Computed values

crystal & symmetry & system & functional & remark & formation energy [eV/atom] \\
\hline
Ag$_{2}$CdSnSe$_{2}$S$_{2}$ & Pc & - & r2SCAN+rVV10 & - & -0.41 \\
Cu$_{3}$VS$_{3}$Se & R3m & - & MACE-MPA-0 (machine-learned potential) & - & -0.58 \\
LaYSnSe & R3m & - & WC & doubtful: it includes the strain energy of another functional's geometry & -1.32 \\
TlMgMnTe$_{3}$ & P2$_{1}$/m & - & r2SCAN+rVV10 & - & -0.58 \\
Pr$_{3}$Mn$_{4}$Sn$_{4}$ & Immm & - & r²SCAN & - & -0.54 \\
CrFe3As3 & Cc & - & r2SCAN+rVV10 & - & 0.05 \\
HfTiCo2Ir2Al2 & P-4m2 & - & r²SCAN & - & -0.88 \\
vivianite-type Ni$_{3}$(PO$_{4}$)$_{2}$·8H$_{2}$O & - & - & r2SCAN+U+rVV10 & - & -1.43 \\
Hf$_{2}$Ti$_{3}$Ge$_{4}$ & P2$_{1}$/c & - & r²SCAN & - & -0.82 \\
BaCu$_{3}$O$_{4}$ & Cmmm & - & r²SCAN & - & -1.31 \\
Li$_{2}$BaSi & Pmmn & - & r²SCAN & - & -0.34 \\
Sc$_{3}$SeBr$_{7}$ & P3m1 & - & r2SCAN+rVV10 & - & -1.94 \\
MgTiGe2O7 & C2 & - & SevenNet-0 (machine-learned potential) & - & -2.28 \\
CrSb$_{2}$Se$_{4}$ & C2/m & - & r2SCAN+rVV10 & - & -0.40 \\
MgAs$_{2}$ & I4$_{1}$22 & - & HSE & - & -0.42 \\
ordered Mg$_{0.5}$Hg$_{0.5}$Se & I$\bar{4}$2d & - & HSEsol & - & -0.85 \\
CrAg$_{8}$ & I4/mmm & - & PET-OMat-S (machine-learned potential) & - & 0.11 \\
Li$_2$KAsBr$_6$ & R$\bar{3}$ & - & GAM & doubtful: it includes the strain energy of another functional's geometry & -1.14 \\
Ba2Ti3V2O9 & Amm2 & - & r2SCAN+U & - & -2.94 \\
ZrMn2SiC & Cmcm & - & r²SCAN & - & -0.48 \\
Hf2Ta3Sn4 & Fmmm & no spin & r²SCAN & - & -0.12 \\
NbWSnP & Imm2 & - & GGA-PBEsol & - & -0.21 \\
HfZrV$_{2}$As$_{2}$ & I4mm & - & r²SCAN & - & -0.93 \\
Li$_{2}$GdIO$_{6}$ & R$\bar{3}$ & - & r²SCAN & - & -1.88 \\